Computed values

Formula  Space group  Case  Theory  Electronic heat capacity coefficient [mJ/(mol K²)]
MoRe2TaP4  P3m1  -  PBEsol+DMFT  10.656
YFeGe  P4/nmm  -  PBEsol+DMFT  10.023
Al2NiCo  P4/mmm  on the lattice of CoNiZn2  PBEsol+DMFT  3.604
GaRh3  Fm-3m  -  PBEsol+DMFT  26.696
TiHf2Mg2  I4/mmm  -  PBEsol+DMFT  8.700
Co2Ge  P4/nmm  (001) face, 17.5 Å film  PBEsol+DMFT  32.37
epsilon-TiO  -  -0.8% biaxial strain in the (10-10) plane  PBEsol+DMFT  0.530
AlNiH6  R-3  -  PBEsol+DMFT  2.640
CrRu2MoN4  P-3m1  -  PBEsol+DMFT  27.376
Ga4Al4Cr3  Cm  -  PBEsol+DMFT  13.79
VTaTi2N2  P4mm  -0.5% biaxial strain in the (100) plane  PBEsol+DMFT  10.008
Cu4Ni6LuLa  P6/mmm  -  PBEsol+DMFT  26.20